Formula	Symmetry	Case	Theory	Remark	Result
Hf2Ag	I4/mmm, No. 139	-	DFT-r2SCAN	-	Δa/a0 in percent at a ΔV/V0 of 1% 0.32; relative change in cell parameter c (%) for a relative volume change of 1% 0.36
Mg2SiS4	P-3m1, No. 164	under uniaxial strain of +2% in the [11-20] direction	DFT-PBEsol	-	V/N 19.8 Å3/atom
HgIn2Se2	R-3m, No. 166	-	DFT-PBEsol	doubtful: it relaxed to a cell whose proportions differ from the given one's by over 8%	lowest zone-center optical phonon frequency (negative if imaginary) 17.23 cm-1
UCoAs2	P4/nmm, No. 129	-	DFT-r2SCAN	-	plasma frequency ωp 3.63 eV; √⟨v_F²⟩ 3.99 ×10⁵ m/s; product of resistivity and mean free path 22.0 ×10⁻¹⁶ Ω m²; ħω_p,min 1.33 eV; largest principal plasma frequency 4.34 eV; resistivity scaling figure of merit ρλ for the best axis 16.1 ×10⁻¹⁶ Ω m²